- Hf2 Se4 Ti1 (C2/m): r²SCAN net magnetic moment μ 0.00 μB per atom
- Na1 O4 Ru2 (Pnma): r²SCAN formation energy -1.29 eV atom⁻¹
- Ti$_{2}$SnC MAX phase: r²SCAN atomic volume 14.9 Å3/atom
- Ba1 Br5 Mn1 (C2/c): r2SCAN+U+rVV10 calculated E$_{gap}$ 0.66 eV